DFT results

Compound; Space group; Method; Result
LiRh3Sn5; Pbcm; r2SCAN; unit cell volume (Z = 4) 684.4 Å³
Rb2LiAlCl6; Fm-3m, No. 225; PBEsol; "unit cell volume 937.2 Å³; number of atoms in the cell 40"
FeVMoO7; P-1; r²SCANh; unit cell volume (20 atoms) 284.2 Å³
MnIn2; P4/mmm, No. 123; optPBE-vdW; "unit cell volume 65.39 Å³; number of atoms in the cell 3"
LiPb; Amm2, No. 38; r2SCAN; unit cell volume (4 atoms) 94.38 Å³
Ni6GeSiB; P-6, No. 174; r2SCAN; unit cell volume (Z = 1) 92.88 Å³
vanadium(IV) sulfide (VS2); P-6m2, No. 187; r²SCAN+D3(BJ); "unit cell volume (Z = 3) 161.3 Å³; volume per atom 17.92 Å³"
MgAcGeBr; R-3m, No. 166; HSE06+D3(BJ); "unit cell volume (hexagonal axes) 705.1 Å³; number of formula units Z 6"